## WC-type MoN [P-6m2]
DFT (PBEsol) results
unit cell volume: 19.75 Å³
number of formula units Z: 1

## Ti3HfMn4 [Fmmm]
SevenNet-0 (machine-learned potential) results
conventional cell volume: 903.7 Å³
number of formula units Z: 8
volume per atom: 14.12 Å³

## NiGaO3 [P-1]
r2SCAN+U results
volume of the conventional unit cell: 94.40 Å³
number of atoms in the cell: 10
volume per atom: 9.440 Å³

## Mn15O20Br6 [Fm-3m]
r2SCAN+U results
unit cell volume: 2232 Å³
number of atoms in the cell: 164
volume per atom: 13.61 Å³

## Sc2FeGa4Ge2 [I4/mmm]
DFT (r2SCAN) results
conventional cell volume: 306.5 Å³
number of formula units Z: 2
volume per atom: 17.03 Å³

## Zr2N2Te [P-3m1]
DFT (r2SCAN) results
volume of the unit cell (5 atoms): 83.95 Å³
volume per atom: 16.79 Å³

## Al2WO6 [P-31m]
DFT (r2SCAN) results
unit cell volume: 83.70 Å³
number of atoms in the cell: 9

## SrCaCu2Ga2 [P-3m1]
DFT (r2SCAN) results
volume of the conventional unit cell: 132.3 Å³
number of atoms in the cell: 6

## Sr2HfZrO6 [P4/mmm]
DFT (PBEsol) results
cell volume V (10 atoms): 139.3 Å³

## NbSiC2 [Pmc21]
DFT (PBEsol) results
volume of the conventional unit cell (8 atoms): 92.68 Å³
volume per atom: 11.59 Å³

## LaNi3Pb2 [P6/mmm]
DFT (PBE) results
unit cell volume: 121.9 Å³
number of atoms in the cell: 6

## Sr4Mg2Sb3As [Cm]
DFT (PBEsol) results
unit cell volume: 638.5 Å³
number of formula units Z: 2

## Fe3Ni [P4/mmm]
DFT (r2SCAN) results
cell volume: 46.20 Å³
number of formula units Z: 1

## AuAl8 [I4/mmm]
AM05 results
unit cell volume (18 atoms): 288.4 Å³

## M-DyTaO4
hybrid DFT (HSE06) results
unit cell volume: 293.0 Å³
number of formula units Z: 4

## Ca3GdSb3 [P213]
DFT (r2SCAN) results
unit cell volume (28 atoms): 840.6 Å³
volume per atom: 30.02 Å³